Calculations on tetragonal Hf2TiNi9 [P4/mmm] with r2SCAN meta-GGA yield an energy above hull of 33 meV/atom, a cohesive energy of 5.40 eV/atom, a states at Fermi level of 0.16 per eV per atom, an unenhanced Sommerfeld coefficient of 4.6 mJ/(mol K²), a density of 10.58 g/cm³ and a formation energy with spin-orbit coupling of -0.462 eV/atom.
With r2SCAN meta-GGA, we obtain for trigonal Li3SmBi2 [P-3m1] (remark: 4f levels left out) an energy above hull of 0.0 meV/atom, a states at Fermi level of 0.03 per eV per atom, an unenhanced Sommerfeld coefficient of 0.36 mJ/(mol K²), a density of 7.01 g/cm³ and a formation energy with spin-orbit coupling of -0.810 eV/atom.
Calculations on orthorhombic TaNb12Ir3 [Pmmm] with r2SCAN meta-GGA yield an energy above hull of 6 meV/atom, a cohesive energy of 7.02 eV/atom, a states at Fermi level of 0.71 per eV per atom, an unenhanced Sommerfeld coefficient of 26.9 mJ/(mol K²), a density of 11.18 g/cm³ and a formation energy with spin-orbit coupling of -0.375 eV/atom.
With r2SCAN meta-GGA, we obtain for orthorhombic SrPt2Au10 [Fmmm] an energy above hull of 22 meV/atom, a cohesive energy of 3.87 eV/atom, a states at Fermi level of 0.27 per eV per atom, an unenhanced Sommerfeld coefficient of 8.3 mJ/(mol K²), a density of 16.47 g/cm³ and a formation energy with spin-orbit coupling of -0.226 eV/atom.